First-principles data

Calculations on Cs2AgAs (space group Cmcm) with r²SCAN yield a d_max from Ag to its first coordination shell of 2.541 Å.